{"formula": "Zr3NbAl2", "sg": "P-3m1", "xc": "r²SCAN", "niobium electric field gradient (Vzz) [×10²¹ V/m²]": 5.57, "EFG asymmetry parameter η at the Nb site": 0.00, "absolute value of eQV_zz/h at the niobium nucleus [MHz]": 43.1, "position of the highest-frequency peak in the niobium NQR spectrum [MHz]": 7.19, "aluminum electric field gradient (Vzz) [×10²¹ V/m²]": 0.45, "EFG asymmetry parameter η at the Al site": 0.00}
{"formula": "Hg0.1875Cd0.6875Mg0.125Se–In0.125Al0.125Ga0.75Sb heterointerface (substrate: GaSb(110))", "xc": "HSE06 + spin-orbit coupling", "remark": "this method failed a lab check: barrier for electrons", "barrier height for electrons going from Hg0.1875Cd0.6875Mg0.125Se to In0.125Al0.125Ga0.75Sb [eV]": 0.865}
{"formula": "Sm2O2(CN2)", "sg": "P-3m1, trigonal", "case": "hydrogen interstitial", "xc": "r2SCAN with HSE06 band edges", "remark": "4f levels left out", "transition level ε(+1/−1) measured from the VBM [eV]": 2.76, "transition level ε(+1/−1) measured down from the CBM [eV]": 2.28}
{"formula": "NaYCu2P2", "sg": "P-3m1, trigonal", "xc": "r²SCAN", "Re εr at 633 nm wavelength": 16, "imaginary dielectric function ε2(633 nm)": 15}
{"formula": "rock-salt sodium chloride", "case": "+2.25% biaxial strain in the (110) plane, other dimensions held", "xc": "PBEsol", "ε(0)": 6.8, "experimental value": "unstrained NaCl (halite, Fm-3m): static permittivity = 5.9 (at 1 MHz)"}
{"formula": "half-Heusler HoNiSb", "xc": "HSE06", "thermopower of the undoped material at room temperature assuming DOS-proportional scattering [μV/K]": 642, "thermopower of the undoped material at 600 K assuming DOS-proportional scattering [μV/K]": 329, "thermopower of the undoped material at 900 K assuming DOS-proportional scattering [μV/K]": 219}
{"formula": "Ir2CoPdSi2", "sg": "P3m1, trigonal", "case": "-3% biaxial strain in the (0001) plane", "xc": "HSE06", "near-Fermi-level density of states (DOS, window half-width ≈ 0.4 eV) [states/eV per atom]": 0.273, "spin polarisation of the electronic states near the Fermi level [%]": -13.90, "maximum atom-resolved spin moment [μ_B]": 2.217}
{"formula": "Mg2HfTi2CN4", "sg": "R3m", "xc": "LDA", "bulk modulus B [GPa]": 226}
{"formula": "calcium selenate", "sg": "I4_1/amd, tetragonal", "xc": "r²SCAN", "calcium electric field gradient (Vzz) [×10²¹ V/m²]": -0.83, "EFG asymmetry parameter η at the Ca site": 0.00, "absolute value of eQV_zz/h at the calcium nucleus [MHz]": 0.820, "position of the highest-frequency peak in the calcium NQR spectrum [MHz]": 0.176, "selenium electric field gradient (Vzz) [×10²¹ V/m²]": -0.50, "EFG asymmetry parameter η at the Se site": 0.00}
{"formula": "Ca3CuRhO6", "sg": "C2/c", "case": "Ca 2p core level, reference: calcium, in space group 225", "xc": "r²SCAN", "initial-state contribution to the core-level shift [eV]": -3.37, "BE shift due to core-hole screening [eV]": 2.06}
{"formula": "AgIn2Ga9", "sg": "P4/mmm, tetragonal", "xc": "r²SCAN", "mean net atomic charge of Ag from Bader analysis [e]": -0.25, "mean net atomic charge of In from Bader analysis [e]": 0.22, "mean net atomic charge of Ga from Bader analysis [e]": -0.02}
{"formula": "Ca2AgZn3", "sg": "Cm, monoclinic", "xc": "r²SCAN", "elastic tensor component C11 [GPa]": 79.4, "elastic tensor component C12 [GPa]": 38.0, "elastic tensor component C13 [GPa]": 32.2, "elastic tensor component C22 [GPa]": 99.6, "elastic tensor component C23 [GPa]": 36.3, "elastic tensor component C33 [GPa]": 76.8}